DFT results

DFT-r2SCAN run on Cm3Si6N11 [P4bm] finished: heat of formation = -1.46 eV atom⁻¹
DFT-r2SCAN run on Pd₅In₂Bi [I4/mmm] finished: ρλ along the worst axis = 18.4 ×10⁻¹⁶ Ω m²
WC run on Sr₂CdH₆ [I4/mmm] (remark: without LO-TO splitting) finished: highest-frequency Γ mode without LO–TO splitting = 1291 cm^-1
PET-OMat-S (machine-learned potential) run on GdYIr₃Ga [R3m], 12 GPa finished: lowest ω_opt(Γ) (< 0 if imaginary) = 57.48 cm^-1